Computed values

Formula & Space group & Method & Width of hyperbolic range [eV] & Mean interband ε2 from 800 to 2500 nm \\
\hline
orthorhombic PrSeTe$_2$ & Cmcm, No. 63 & r2SCAN+rVV10 & 2.00 & 9.5 \\
tetragonal Ga$_6$SnZn$_2$ & P4/mmm, No. 123 & r2SCAN meta-GGA & 0.00 & 86 \\
Sc4HfAl5 & P4/mmm & r2SCAN meta-GGA & 0.00 & 28 \\
tetragonal CrGaNi$_6$ & P4/mmm, No. 123 & r2SCAN meta-GGA & 0.00 & 57 \\
trigonal Ga$_2$La$_3$Mg & P-3m1, No. 164 & r2SCAN meta-GGA & 0.00 & 36 \\
Y3Cu2Au4 & C2/m & r2SCAN meta-GGA & 0.00 & 37 \\
ScMo5 & C2/m & r2SCAN meta-GGA & 0.00 & 52 \\
NiAgSb4 & P21/c & r2SCAN meta-GGA & 0.00 & 53 \\